compound; space group; observed; functional; entropy of lattice vibrations at 50 K [J/(mol K)]; entropy of lattice vibrations at 100 K [J/(mol K)]; entropy of lattice vibrations at 200 K [J/(mol K)]; entropy of lattice vibrations at 298 K [J/(mol K)]; entropy of lattice vibrations at 600 K [J/(mol K)]; entropy of lattice vibrations at 1000 K [J/(mol K)]
Sr2LaNbN4; Pmn21; -; r²SCAN; 20.8; 62.4; 138.4; 198.4; 322.4; 420.8
La2HfSe5; #62; -; r²SCAN; 40.8; 121.6; 239.2; 314.4; 451.2; 552.8
TiSn(PO4)2; P21/m; -; r²SCAN; 18; 55; 136; 205; 367; 506
HIO3; #19; standard entropy = 118 J/(mol K); r²SCAN+rVV10; 9.5; 28.5; 65.0; 95.0; 161.0; 216.5
FeCo; #227; -; r²SCAN; 1.6; 10.6; 32.8; 49.8; 82.8; 108.0
MgCd4Te5; #160; -; r²SCAN+rVV10; 103; 215; 366; 461; 632; 759
Cr3Pt; #223; -; r²SCAN; 8.4; 34.4; 84.8; 120.4; 187.6; 238.0
raspite (PbWO4); P21/c; PbWO4 (I41/a): standard entropy = 167.4 J/(mol K) (298 K); r²SCAN; 23.4; 56.4; 111.0; 153.6; 243.6; 316.2
MoGe2; Pnma; -; r²SCAN; 3.6; 20.7; 56.7; 83.1; 133.2; 171.0
Mg2GeO4; Fd-3m; -; r²SCAN; 2.1; 13.3; 53.9; 96.6; 196.7; 280.7
CuFeCr4Se4S4; #216; -; r²SCAN; 31; 113; 279; 399; 631; 808
HfSn2; P6222; -; r²SCAN; 16.2; 49.2; 94.8; 123.3; 174.9; 213.0
TbCu(SO4)(OH)3; Pnma; -; r²SCAN; 18; 61; 142; 211; 373; 512
Ag2Ta4O11; #167; -; r²SCAN; 53; 136; 286; 406; 661; 869
GdCuOSe; P4/nmm; -; r²SCAN; 19.6; 53.2; 102.8; 137.6; 203.6; 253.6
pyrochlore Ca2Ta2O7; -; -; r²SCAN; 16; 60; 154; 232; 398; 532
LaIrGe; #109; -; r²SCAN; 21.6; 54.0; 98.7; 126.9; 178.2; 216.3
Sr4NF5; #71; -; r²SCAN; 23; 86; 205; 291; 457; 582
CaVP4O12; C2/c; -; r²SCAN+U; 23; 76; 189; 288; 524; 729
Ac; #225; -; r²SCAN; 20.9; 36.8; 53.7; 63.6; 81.0; 93.8
Ba3Ir2H12; #164; -; r²SCAN; 54; 122; 214; 286; 462; 632
ZnAsF5; C2/c; -; r²SCAN; 21.7; 62.3; 135.8; 191.8; 303.1; 389.9
SrP2S6; #15; -; r²SCAN+rVV10; 36.0; 92.7; 189.0; 260.1; 403.2; 514.8
RbTlSiS3; #12; -; r²SCAN+rVV10; 49.2; 103.2; 177.6; 229.2; 327.0; 402.0